{"formula": "Al2 Mg1 N4 Si1", "sg": "Pc", "xc": "r²SCAN", "shear elastic modulus [GPa]": 121, "Young's modulus (Y) [GPa]": 301}
{"formula": "Al4 Au4 Sr1", "sg": "I4/m", "xc": "r²SCAN", "interband imaginary permittivity ε″ at 3 eV": 14, "interband imaginary permittivity ε″ at 5 eV": 4.8}
{"formula": "Cu3 Ga2 Hf2 Ni1", "sg": "P3m1", "case": "(11-20) slab, 6.2 Å thick film", "xc": "HSE", "theoretical bandgap energy [eV]": 0.00}
{"formula": "Nb5 Se8 Sn1", "sg": "C2/m", "xc": "r²SCAN", "absorption cross section per unit volume of a small sphere in water from 400 to 700 nm [μm²/μm³]": 15, "absorption cross section per unit volume of a small sphere in water from 700 to 1350 nm [μm²/μm³]": 5.1}